Computed values

FeNi3Al2 in P-3m1 by r2SCAN -> total magnetic moment 0.00 μB/formula unit
BeV2SiO8 in C2 by r2SCAN -> total spin moment 0.00 μB/formula unit
Y2Co2NiB6 in Cmmm, #65 by r2SCAN -> magnetic moment 0.00 μB/formula unit
KPbCrF6 in F-43m by r2SCAN+U (remark: the magnetic order is undecided) -> magnetic moment 3.00 μB per formula unit
WSeS in Pnnm, #58 by vdW-DF3-opt2 -> total spin moment 0.00 μB per formula unit
SrCaTbBiO6 in P21 by r2SCAN+rVV10 (remark: 4f moments left out) -> total magnetic moment per formula unit 0.00 μ_B
In2MoO6 in P321, #150 by r2SCAN+rVV10 -> total spin moment per formula unit 0.00 μB
Co3Zn2B2 in Cmmm, #65 by HSE06 (remark: doubtful: the cell isn't fully relaxed; another spin order may be lower) -> total spin moment 3.88 μB/formula unit